Calculated properties

| compound | symmetry | system | method | remark | result |
|---|---|---|---|---|---|
| copper zinc indium sulfide CuZn3InS5 | No. 1 | N_S, Wyck. 1a, frac. coords. 0.37 0.41 0.8, most defect-favoring growth limit | r2SCAN with HSE06 band edges | further charges may be stable | formation energy at the VBM for charge state 0 2.70 eV; formation energy at the VBM for charge state -1 3.03 eV |
| Ba2SrIn2Bi4 intermetallic | No. 12 | - | r2SCAN+rVV10 | - | DOS(EF) (with SOC) 0.24 per eV per atom |
| hafnium manganese boride HfMnB4 | No. 191 | - | r²SCAN | metallic, and in good metals electrons carry most of the heat | K/G 1.12; longitudinal acoustic velocity 7.60 km s⁻¹; shear sound velocity 4.85 km s⁻¹; mean sound speed 5.33 km s⁻¹; θD 767 K; theoretical minimum κL 2.2 W/(m K) |
| V2Ni8Pt intermetallic | No. 12 | - | r²SCAN | - | avg. Bader charge (V) 1.20 e; avg. Bader charge (Ni) -0.17 e; avg. Bader charge (Pt) -1.01 e |
| AsSeSi | No. 52 | - | HSE06+D3 | - | calculated bandgap energy 2.61 eV |
| hafnium sulfide Hf2S | No. 164 | - | r²SCAN | - | resistivity–mean free path product along the worst axis 31.7 ×10⁻¹⁶ Ω m² |
| BaMgAg2In | I-4m2 | - | r²SCAN | - | avg. Bader charge (Ba) 1.26 e; avg. Bader charge (Mg) 1.33 e; avg. Bader charge (Ag) -1.12 e; avg. Bader charge (In) -0.35 e |
| Sr2Cu3ZnAl4 intermetallic | No. 115 | - | r²SCAN | - | N_4d(EF) of Sr in states/(eV·Sr atom) 0.60; N_3d(EF) of Cu in states/(eV·Cu atom) 0.10; N_3d(EF) of Zn in states/(eV·Zn atom) 0.016; N_3p(EF) of Al in states/(eV·Al atom) 0.61 |
| BN | No. 187 | electron carriers | HSE06 + spin-orbit coupling | - | maximum PF/τ at 300 K 37 ×10¹⁰ W/(m K² s); maximum PF/τ at 600 K 100 ×10¹⁰ W/(m K² s); maximum PF/τ at 900 K 160 ×10¹⁰ W/(m K² s) |
| gallium nitride GaN | - | O_N–V_N complex | HSE06 | - | spin magnetic moment in the +4 charge state 0 μB; spin magnetic moment in the +2 charge state 0 μB; spin magnetic moment in the +1 charge state 1 μB; spin magnetic moment in the 0 charge state 0 μB |
| MgNi6Ga | P4/mmm | on the lattice of MgPt6Ga | PBEsol+DMFT | - | largest lasting magnetic moment of any d shell in the paramagnetic regime 0.537 μB; maximum equal-time d-shell moment 1.038 μB; ratio of the quasiparticle effective mass to the band mass 2.749 |
| CaLa5Zn4 intermetallic | No. 123 | - | r²SCAN | - | occupation n_5d per La atom 2.7; occupied La 5d band center relative to the Fermi level -1.39 eV; occupation n_4f per La atom 0.1; occupied La 4f band center relative to the Fermi level -0.88 eV; occupation n_3d per Zn atom 9.9; occupied Zn 3d band center relative to the Fermi level -7.15 eV |
| ClF8Nb | No. 54 | - | r2SCAN+rVV10 | - | electron mass parallel to the a-axis 4.3 m_0; c-axis electron effective mass 7.5 m_0; electron effective mass along [010] 26 m_0 |
| Cmcm NbB(010)/C2/c BiO2(001) stack | - | - | r2SCAN+rVV10 | - | shortest film–substrate distance 1.78 angstrom; interfacial dipole shift -1.45 eV |
| CsInPuSe3 | P21/m | - | r2SCAN+rVV10 | - | μ_0M_s 0.26 T; spin polarization P at the Fermi energy 87 % |
| ScCuZn2 | Cmcm | - | r²SCAN | - | minimum Cu–Zn interatomic distance 2.46 angstrom; minimum Sc–Cu interatomic distance 2.65 angstrom |